## ScIrSn (#189)
DFT (r2SCAN) results
average volume per atom: 18.8 Å³/atom

## C13H12Cl2N4OS (#2)
hybrid DFT (HSE06) results
computed band gap: 3.88 eV

## Na2VBr4 (#65)
r²SCAN+U+rVV10 results
average spin moment per V atom including induced moments: 3 μ_B

## chalcopyrite MgSiP2 (#122), conduction electrons
r²SCAN+SOC results
Seebeck coefficient S at T = 900 K and doping concentration 1e+18 cm⁻³: -521 uV/K
Seebeck coefficient S at T = 900 K and doping concentration 1e+19 cm⁻³: -326 uV/K
Seebeck coefficient S at T = 900 K and doping concentration 1e+20 cm⁻³: -163 uV/K